orthorhombic Ti2NbCN2 in Imm2, No. 44; DFT (PBE); unit cell volume (12 atoms): 123.4 Å³; volume per atom: 10.28 Å³
tetragonal Ti4Ta4SeS3 in I4mm, No. 107; r²SCAN+D3(BJ); unit cell volume: 407.3 Å³; number of formula units Z: 2; volume per atom: 16.97 Å³
TlInTe in C2/m; r2SCAN meta-GGA; unit cell volume: 407.1 Å³; number of atoms in the cell: 12
orthorhombic tantalum tungsten carbide (Ta4WC5) in Immm, No. 71; DFT (PBEsol); unit cell volume (20 atoms): 216.2 Å³
hexagonal CaZnSn intermetallic in P63/mmc, No. 194; DFT-LDA; unit cell volume: 135.9 Å³; number of atoms in the cell: 6
tetragonal CuAuInGaTe4 in I-4, No. 82; HSE06 hybrid DFT; unit cell volume (Z = 2): 484.0 Å³
triclinic SnGeS2 in P1, No. 1; vdW-DF-C09; unit cell volume (16 atoms): 353.0 Å³; volume per atom: 22.06 Å³
trigonal NbMo3S7Se in P3m1, No. 156; HSE06+D3(BJ); unit cell volume: 207.0 Å³; number of atoms in the cell: 12; volume per atom: 17.25 Å³
tetragonal BaAuSi2Ge in I4mm, No. 107; OFR2; unit cell volume (10 atoms): 210.2 Å³
In2AlAs2Sb in I-4m2; r2SCAN meta-GGA; unit cell volume: 341.6 Å³; number of atoms in the cell: 12; volume per atom: 28.47 Å³
Zn2SiO4 phase II; r²SCAN+rVV10; unit cell volume (Z = 4): 314.2 Å³
orthorhombic TaNbAu3 intermetallic in Cmcm, No. 63; PET-OMAD-S (machine-learned potential); unit cell volume (20 atoms): 338.9 Å³
NaCdPSe4 in I-4; MACE-MPA-0 (machine-learned potential) (remark: doubtful: it relaxed to a cell whose proportions differ from the given one's by over 8%); unit cell volume: 441.4 Å³; number of atoms in the cell: 14
body-centered orthorhombic BeH2; OFR2; unit cell volume (36 atoms): 276.1 Å³
monoclinic sodium lead sulfide (Na2Pb3S4) in C2/m, No. 12; HSE06+D3; unit cell volume (Z = 2): 454.1 Å³; volume per atom: 25.23 Å³
In3Sb2Te in Immm; r²SCAN+rVV10; unit cell volume: 338.5 Å³; number of atoms in the cell: 12
rhombohedral lead scandium telluride (PbSc3Te6) in R-3, No. 148; r2SCAN meta-GGA; unit cell volume (hexagonal axes, Z = 6): 1925 Å³
tetragonal K2Li2SeTe in P4mm, No. 99; PBEsol+D3(BJ); unit cell volume: 148.1 Å³; number of formula units Z: 1; volume per atom: 24.69 Å³
orthorhombic Ti3Ga3Al2 intermetallic in Pmmm, No. 47; r2SCAN meta-GGA; unit cell volume (8 atoms): 124.5 Å³
orthorhombic Th3Os2Ga2 intermetallic in Immm, No. 71; r2SCAN meta-GGA; unit cell volume: 320.6 Å³; number of atoms in the cell: 14
monoclinic Hf2CoPd intermetallic in C2/m, No. 12; r2SCAN meta-GGA; unit cell volume (16 atoms): 272.6 Å³
orthorhombic Ta3W2Mo intermetallic in Cmmm, No. 65; DFT (PBEsol); unit cell volume: 395.1 Å³; number of formula units Z: 4; volume per atom: 16.46 Å³
K3Co(NO2)6 in Fm-3; r²SCAN+U; unit cell volume (88 atoms): 1140 Å³
monoclinic Si7C in C2/m, No. 12; Tersoff (force field); unit cell volume (Z = 4): 546.7 Å³; volume per atom: 17.09 Å³
mitrofanovite Pt3Te4 in R-3m; PBE+D3(BJ); unit cell volume (hexagonal axes): 483.0 Å³; number of atoms in the cell: 21; volume per atom: 23.00 Å³
tetragonal HfNbNi2 intermetallic in P4/mmm, No. 123; DFT (PBEsol); unit cell volume: 58.72 Å³; number of formula units Z: 1
VGe2 in P6222; HSE06 hybrid DFT; unit cell volume (Z = 3): 127.6 Å³
tetragonal Li2ClF in P4/mmm, No. 123; DFT (PBEsol); unit cell volume (Z = 1): 50.82 Å³
rhombohedral cerium magnesium arsenide (Ce2Mg8As7) in R-3m, No. 166; r2SCAN meta-GGA; unit cell volume (hexagonal axes): 1160 Å³; number of atoms in the cell: 51
fully lithiated graphite (LiC6); PET-OMat-S (machine-learned potential); unit cell volume (7 atoms): 60.73 Å³; volume per atom: 8.675 Å³
cubic SrTiO3; PET-OMAD-S+D3(BJ) (machine-learned potential); unit cell volume: 57.65 Å³; number of formula units Z: 1
monoclinic cobalt germanide (Co3Ge4) in C2/m, No. 12; DFT (PBEsol); unit cell volume: 191.2 Å³; number of formula units Z: 2; volume per atom: 13.65 Å³